{"formula": "Hf6PtSn", "sg": "P3, No. 143", "xc": "PBEsol", "ΔEf [eV per atom]": -0.45}
{"formula": "Cs4PH2I3", "sg": "Fmm2, No. 42", "xc": "r²SCAN", "ΔEf [eV per atom]": -1.21}